At the phonons alone in r²SCAN, at 300 K level, orthorhombic Ba2PdRhN2 (barium palladium rhodium nitride) (Pmmm, #47) shows a mean free path of electrons at 300 K in r2SCAN of 21.4 nm.
At the phonons alone in r²SCAN, at 300 K level, CoNiBe2 (Fm-3m) shows a mean free path of electrons at 300 K in r2SCAN of 26.0 nm.
According to phonons alone in r²SCAN, at 300 K, Heusler MgNi2In has a mean free path of electrons at 300 K in r2SCAN of 15.4 nm.
According to phonons alone in r²SCAN, at 300 K, Sc2RuPt (Fm-3m) has a mean free path of electrons at 300 K in r2SCAN of 62.9 nm.
At the phonons alone in r²SCAN, at 300 K level, tetragonal Li3Pt2H3 (lithium platinum hydride) (I4/mmm, #139) shows a mean free path of electrons at 300 K in r2SCAN of 19.8 nm.
At the phonons alone in r²SCAN, at 300 K level, ScRh2Al (Fm-3m) shows a mean free path of electrons at 300 K in r2SCAN of 59.0 nm.
According to phonons alone in r²SCAN, at 300 K, hexagonal Mg3Ti2B10 (magnesium titanium boride) (P6/mmm, #191) has a mean free path of electrons at 300 K in r2SCAN of 27.5 nm.
According to phonons alone in r²SCAN, at 300 K, delafossite CoPtO2 has a mean free path of electrons at 300 K in r2SCAN of 57.5 nm.
According to phonons alone in r²SCAN, at 300 K, hexagonal BaPdBi intermetallic (P63/mmc, #194) has a mean free path of electrons at 300 K in r2SCAN of 6.4 nm.
At the phonons alone in r²SCAN, at 300 K level, LaPtP (P63/mmc) shows a mean free path of electrons at 300 K in r2SCAN of 7.9 nm.
According to phonons alone in r²SCAN, at 300 K, tetragonal ZrGa3 intermetallic (I4/mmm, #139) has a mean free path of electrons at 300 K in r2SCAN of 11.8 nm.
According to phonons alone in r²SCAN, at 300 K, hexagonal NbS (niobium sulfide) (P-6m2, #187) has a mean free path of electrons at 300 K in r2SCAN of 4.6 nm.